Computed values

Ba$_{2}$Sr$_{2}$Ca$_{3}$ (P-1, triclinic)
functional: r2SCAN
average Ba Bader charge: 0.33 e
average Sr Bader charge: 0.33 e
average Ca Bader charge: -0.45 e

LaY$_{3}$P$_{4}$ (Cmmm, orthorhombic)
functional: r2SCAN
average La Bader charge: 1.69 e
average Y Bader charge: 1.87 e
average P Bader charge: -1.83 e

LiPdH2F8 (P-1)
functional: r2SCAN+rVV10
average Li Bader charge: 0.92 e
average Pd Bader charge: 2.07 e
average H Bader charge: 0.76 e
average F Bader charge: -0.56 e

Y5Zn2 (C2/c)
functional: r2SCAN
average Y Bader charge: 1.05 e
average Zn Bader charge: -2.63 e

CaYAgIn (F-43m, cubic)
functional: r2SCAN
average Ca Bader charge: 1.34 e
average Y Bader charge: 1.53 e
average Ag Bader charge: -1.26 e
average In Bader charge: -1.61 e

K$_{2}$LaNpTe$_{4}$ (P2/m, monoclinic)
functional: r2SCAN+rVV10
average K Bader charge: 0.80 e
average La Bader charge: 1.75 e
average Np Bader charge: 1.69 e
average Te Bader charge: -1.26 e

HfVGaN (P-3m1, trigonal)
functional: r2SCAN
average Hf Bader charge: 1.50 e
average V Bader charge: 1.24 e
average Ga Bader charge: -0.88 e
average N Bader charge: -1.86 e

CaMnN2 (Pnma)
functional: r2SCAN
average Ca Bader charge: 1.50 e
average Mn Bader charge: 1.35 e
average N Bader charge: -1.42 e

La$_{4}$Rh$_{3}$ (I-43d, cubic)
functional: r2SCAN
average La Bader charge: 1.24 e
average Rh Bader charge: -1.65 e

Bi2O2(AsO4) (P21/c)
functional: r2SCAN
average Bi Bader charge: 2.13 e
average As Bader charge: 2.81 e
average O Bader charge: -1.18 e

LaSc$_{2}$Ag$_{2}$In$_{2}$ (R-3m, rhombohedral)
functional: r2SCAN
average La Bader charge: 1.46 e
average Sc Bader charge: 1.39 e
average Ag Bader charge: -1.06 e
average In Bader charge: -1.06 e

ordered BeBr$_{1.5}$Cl$_{0.5}$ (Cm, monoclinic)
functional: r2SCAN+rVV10
average Be Bader charge: 1.70 e
average Br Bader charge: -0.84 e
average Cl Bader charge: -0.89 e

CrBrF$_{6}$ (P2$_{1}$, monoclinic)
functional: r2SCAN+rVV10
average Cr Bader charge: 2.07 e
average Br Bader charge: 1.60 e
average F Bader charge: -0.61 e

PdPtS$_{2}$ (Pmna, orthorhombic)
functional: r2SCAN
average Pd Bader charge: 0.41 e
average Pt Bader charge: 0.30 e
average S Bader charge: -0.35 e

Cr$_{3}$O$_{5}$ (C2/c, monoclinic)
functional: r2SCAN+U
average Cr Bader charge: 1.94 e
average O Bader charge: -1.17 e

RbLaCdSe$_{3}$ (Cmcm, orthorhombic)
functional: r2SCAN+rVV10
average Rb Bader charge: 0.82 e
average La Bader charge: 1.85 e
average Cd Bader charge: 0.64 e
average Se Bader charge: -1.10 e